Simulation summary

At the SevenNet-l3i5 (machine-learned potential) level, the In2Ga2As3Sb (010) surface (space group Cm) (10.6 Å thin film) shows a surface energy γ of 0.36 J/m^2.
At the r2SCAN+rVV10 level, the (01-12) surface of Bi4In2S9 (space group P-3c1) shows a surface energy γ of 0.40 J/m^2.
At the DFT-r2SCAN level, the cadmium chromium sulfide thiospinel (311) surface shows a surface energy γ of 0.93 J/m^2.
At the r2SCAN+U level, the YCrSeO6 (0001) surface (space group P-31c) (terminated by half a layer of CrSe over 3 O) shows a surface energy γ of 1.06 J/m^2.
According to DFT-r2SCAN, the full-Heusler Ni2ZrGa (111) surface (without spin polarization) has a surface energy γ of 1.96 J/m^2.
At the DFT-r2SCAN level, the La5Sn3 (211) surface (space group I4/mcm) (terminated by La over La and La) shows a surface energy γ of 0.83 J/m^2.
At the DFT-r2SCAN level, the KCo2Al8Si (110) surface (space group Cmmm) (without spin polarization) shows a surface energy γ of 1.21 J/m^2.
According to r2SCAN+rVV10, the (110) surface of WO2 (space group Fm-3m) (5.2 Å film) (remark: doubtful: it includes the strain energy of another functional's geometry) has a surface energy γ of 1.94 J/m^2.
At the DFT-r2SCAN level, the Mg2Au3Bi (110) surface (space group P4/mmm) (4.7 Å thin film) shows a surface energy γ of 0.66 J/m^2.
According to DFT-PBEsol, the CoPd5Si3 (010) surface (space group Amm2) (without spin polarization) has a surface energy γ of 1.61 J/m^2.
At the DFT-r2SCAN level, the (001) surface of Li2AlO(BO3) (space group P21/c) (ending in O over B) shows a surface energy γ of 1.58 J/m^2.
At the DFT-r2SCAN level, the (010) surface of CsAgS3 (space group C2/c) (12.9 Å film) shows a surface energy γ of 0.21 J/m^2.
At the PET-OMat-S (machine-learned potential) level, the Sc3BiTe2 (001) surface (space group Immm) (6.2 Å thin film) shows a surface energy γ of 0.63 J/m^2.
According to DFT-r2SCAN, the Sr2Al (001) surface (space group C2/m) (terminated by Sr over Sr and Al) has a surface energy γ of 0.33 J/m^2.
According to DFT-r2SCAN, the MgGa2TeO6 (110) surface (space group C2/c) (terminated by O over Ga and O) has a surface energy γ of 0.94 J/m^2.
According to DFT-r2SCAN, the ZnAlSbTe (112) surface (space group Pmm2) has a surface energy γ of 0.46 J/m^2.
According to DFT-r2SCAN, the CsCl-type IrAl (111) surface (terminated by half a layer of Ir over Al) has a surface energy γ of 2.46 J/m^2.
At the r2SCAN+rVV10 level, the (-121) surface of Tm2(C2O4)3·6H2O (space group P-1) (ending in TmC2O6H5 over CO3H) shows a surface energy γ of 0.63 J/m^2.
At the DFT-PBEsol level, the Ag5Al2 (0001) surface (space group R-3m) (15.8 Å thin film) shows a surface energy γ of 1.02 J/m^2.
At the DFT-r2SCAN level, the Sr3Cu2Ga4 (001) surface (space group C2/m) (terminated by Ga over Sr) shows a surface energy γ of 0.77 J/m^2.
At the PET-OMat-S (machine-learned potential) level, the NbCo (001) surface (space group Pnma) (10.0 Å thin film) shows a surface energy γ of 2.18 J/m^2.
At the DFT-r2SCAN level, the (101) surface of WO3 (space group P4/nmm) (ending in half a plane of O over O) shows a surface energy γ of 0.48 J/m^2.
At the r2SCAN+U+rVV10 level, the CsNiI3 (10-10) surface (space group P63/mmc) (terminated by Cs over I) shows a surface energy γ of 0.18 J/m^2.
At the DFT-r2SCAN level, the (114) surface of BaCoO2 (space group C2) shows a surface energy γ of 0.67 J/m^2.
At the r2SCAN+rVV10 level, the (112) surface of BaZn3Al2 (space group Cmcm) shows a surface energy γ of 0.86 J/m^2.
According to DFT-r2SCAN, the AgCuHgSiSe4 (101) surface (space group I-4) (remark: may be polar) has a surface energy γ of 0.37 J/m^2.
According to DFT-r2SCAN, the (111) surface of TlS (thallium monosulfide) (space group Fm-3m) has a surface energy γ of 0.15 J/m^2.
According to DFT-r2SCAN, the rhombohedral molybdenum diboride (10-14) surface (terminated by MoB2 over MoB2) has a surface energy γ of 2.40 J/m^2.
According to DFT-r2SCAN, the tetragonal dichromium boride (101) surface (11.4 Å thin film) has a surface energy γ of 3.67 J/m^2.
According to DFT-r2SCAN, the (201) surface of Fe8Si (space group C2/m) has a surface energy γ of 2.48 J/m^2.
At the DFT-r2SCAN level, the Hf2NiAl3 (21-30) surface (space group P63/mmc) shows a surface energy γ of 2.03 J/m^2.
At the DFT-r2SCAN level, the Zr4ON (100) surface (space group I41md) (terminated by Zr over Zr2ON) shows a surface energy γ of 2.12 J/m^2.